DFT results

* monoclinic Ni4CoO8 (C2/m, no. 12): hybrid DFT (HSE06) theoretical band gap 1.68 eV
* monoclinic CoSi3P3 (P2_1, no. 4): DFT (r2SCAN) bulk over shear modulus 1.23, longitudinal sound speed 8.50 km/s, transverse sound speed 5.31 km/s, mean sound speed 5.85 km/s, Debye temperature 701 K, minimum lattice thermal conductivity 1.7 W/(m K)
* a-ZrO2-Ta2O5-Nb2O5 (18.7 mol% Ta2O5 and 14.7 mol% Nb2O5, balance ZrO2): r²SCAN+rVV10 (remark: a learned potential made the glass) density 5.98 g/cm³
* benitoite-type BaSi4O9, As(Si) center, 6k position, fractional coordinates 0.45, 0.03, 0.25, growth optimized for forming this defect: r²SCAN with HSE06 band edges formation energy with Fermi level at valence band top (charge +1) -1.36 eV, formation energy with Fermi level at valence band top (charge 0) 2.31 eV, formation energy with Fermi level at valence band top (charge -1) 5.37 eV
* MgHfO3 (R3c): DFT (r2SCAN) static permittivity 16.2
* trigonal InBiCl6 (P312, no. 149): vdW-DF-cx lowest optical phonon at the zone centre (negative if imaginary) 30.15 cm⁻¹
* monoclinic Ca2PdGa2 (C2/m, no. 12): DFT (r2SCAN) width of hyperbolic range 0.00 eV, mean interband ε2 from 800 to 2500 nm 38
* In8Se (I4/mmm): DFT (r2SCAN) (remark: elastically unstable) density 6.95 g/cm³
* CeCoB4 (Pbam): DFT (r2SCAN) bulk modulus 198 GPa
* β-lanthanum scandium borate: DFT (r2SCAN) distance to the next valence band 0.33 eV
* tetragonal MnPd6In (P4/mmm, no. 123): DFT (r2SCAN) shear modulus 46.7 GPa, Young's modulus 128 GPa, Poisson ratio 0.37, density 10.9 g/cm³, hydrostatic bulk modulus 162 GPa, universal anisotropy index 1.8
* tetragonal ordered AgIn0.5Al0.5Te2 (I-4, no. 82): HISS theoretical widest gap near the Fermi level 1.954 eV, theoretical gap between filled and empty levels 1.954 eV
* rhombohedral Y8PtGe3Te4 (R-3m, no. 166): r²SCAN+rVV10 states at the Fermi level 0.37 per eV per atom
* amorphous B0.5Ga0.5O1.09N0.27 on a 4H-SiC substrate: dielectric-dependent PBE0 (remark: a learned potential made the glass) theoretical insulator gap 5.590 eV
* orthorhombic Mg5PdAu2 (Pbam, no. 55): DFT (r2SCAN) volume 17.9 Å³/atom
* magnesium oxide, diffusion of interstitial P, singly negative: DFT (r2SCAN) migration barrier (in all three dimensions) 1.27 eV